[r2SCAN] Ca2AgZn4Al3 in P-4m2: average partial charge on calcium by Bader partitioning = 1.39 e, average partial charge on silver by Bader partitioning = -0.70 e, average partial charge on zinc by Bader partitioning = -0.97 e, average partial charge on aluminum by Bader partitioning = 0.60 e